First-principles data

At the r2SCAN level, Ta6Cr5Ru in Immm shows a Ru magnetic moment of 0.05 μB.

At the r2SCAN+rVV10 level, AuIrF6 in P-1 shows an Au magnetic moment of 0.50 μB and an Ir magnetic moment of 0.59 μB.

At the r2SCAN level, HfVPd6 in P4/mmm, no. 123 shows a V magnetic moment of 1.79 μB.

At the r2SCAN level, K3Na2ZnF9 in P-3m1 shows a Zn magnetic moment of 0.34 μB.

According to r2SCAN, Mn2TiAl in Fm-3m, no. 225 has a Mn magnetic moment of 2.39 μB, a Ti magnetic moment of -1.01 μB and an Al magnetic moment of -0.10 μB.

At the r2SCAN+rVV10 level, Bi6MnSe10 in R-3m, no. 166 shows a Mn magnetic moment of 4.46 μB.

According to r2SCAN+U, Rb3Ag2PuCl9 in C2/m, no. 12 has an Ag magnetic moment of -0.12 μB and a Pu magnetic moment of 4.27 μB.

According to r2SCAN, Ba2CaBiO6 in Fm-3m, no. 225 has an O magnetic moment of 0.17 μB.

At the r2SCAN level, ZrNb4Mn5 in P4/mmm, no. 123 shows a Zr magnetic moment of -0.67 μB.

At the r2SCAN level, Y2Mn2Ni15 in R-3m, no. 166 shows an Y magnetic moment of -0.10 μB and a Mn magnetic moment of 3.66 μB.

According to r2SCAN, GaRuF6 in R-3, no. 148 has a Ru magnetic moment of 0.66 μB.

According to r2SCAN+U, Pu7AsCl12 in R-3, no. 148 has an As magnetic moment of -0.14 μB.